We ran r2SCAN on rhombohedral NaLu2NbO6 (sodium lutetium niobium oxide) [R3] and found that its volume of the conventional unit cell (hexagonal axes) is 394.2 Å³, its number of atoms in the cell is 30 and its volume per atom is 13.14 Å³.

We ran r2SCAN on Sr2TeS [P4/mmm] and found that its volume of the conventional unit cell is 131.8 Å³ and its number of formula units Z is 1.

We ran r2SCAN on orthorhombic ZrF4 (zirconium fluoride) [Fdd2] and found that its volume of the conventional unit cell is 588.8 Å³ and its number of atoms in the cell is 40.

When Ta3C2 [C2/m] is calculated with PBE, the volume of the conventional unit cell (Z = 8) is 517.2 Å³.

We ran r2SCAN on tetragonal ZrTi2Ga4 intermetallic [I4/mmm] and found that its volume of the conventional unit cell is 231.4 Å³ and its number of formula units Z is 2.

When trigonal Zn3Mg3S5Se [P3m1] is calculated with PET-OMat-S (machine-learned potential), the volume of the conventional unit cell (12 atoms) is 266.7 Å³.

When monoclinic La2Ti2O7 (lanthanum titanium oxide) [C2/m] is calculated with LDA+U, the volume of the conventional unit cell (22 atoms) is 354.3 Å³ and the volume per atom is 16.10 Å³.

When double perovskite IrCeSr2O6 is calculated with r2SCAN (remark: doubtful), the volume of the conventional unit cell (20 atoms) is 282.3 Å³.

When monoclinic Pb3Sn3S2Se4 [C2] is calculated with PET-OMAD-S (machine-learned potential), the volume of the conventional unit cell is 634.2 Å³ and the number of formula units Z is 2.

We ran r2SCAN on orthorhombic ScPd8Bi2 intermetallic [Immm] and found that its volume of the conventional unit cell (Z = 2) is 388.3 Å³ and its volume per atom is 17.65 Å³.

When rhombohedral Bi3Se4 (bismuth selenide) [R-3m] is calculated with vdW-DF3-opt2, the volume of the conventional unit cell (hexagonal axes, Z = 3) is 606.3 Å³ and the volume per atom is 28.87 Å³.

We ran HSE03+SOC on cubic MgPtAs (magnesium platinum arsenide) [F-43m] and found that its volume of the conventional unit cell is 221.6 Å³, its number of formula units Z is 4 and its volume per atom is 18.47 Å³.